(170)-oriented Ga3SrBa surface (space group Cmcm), terminated by Ga (out of BaGa), with Sr, Ba (out of BaGa), Ga, Ga, Ga (out of BaGa), Sr, Sr, Ba (out of BaGa) and Ga beneath; DFT-r2SCAN; work function: 2.51 eV
C24H36N2NiO8 (space group P1); r2SCAN+rVV10; energy of formation: -0.33 eV/atom
PtFe2O (space group C2); DFT-r2SCAN; shear modulus: 44.9 GPa; Young's modulus: 122 GPa; Poisson ratio: 0.36; density: 9.85 g/cm³; hydrostatic bulk modulus: 133 GPa; universal anisotropy index: 0.82
CoRh5 (space group Pmmm); DFT-r2SCAN; states at the Fermi level per eV per atom of its element (Co 3d): 1.17; states at the Fermi level per eV per atom of its element (Rh 4d): 1.22
Pd5Mg (space group Cmmm), ε_biax = +2.4% in the (001) plane; DFT-HSE06; calculated band gap: 0.00 eV
PtTeS/MoSTe heterobilayer; r2SCAN+rVV10 (remark: unreliable, as it has next to no gap); binding energy: 18.9 meV/Å²; spacing: 3.50 Å
AgSn2P3O12 (space group R-3); DFT-r2SCAN; mean electron mass: 0.49 m_e
Ag2In3Sn2 (space group C2/m), (100) surface, 8.3 Å film; DFT-HSE06; work function: 4.01 eV